Q: What does MS1 give for Ta3C2S (P63/mmc)?
A: The calculated bandgap is 0.00 eV.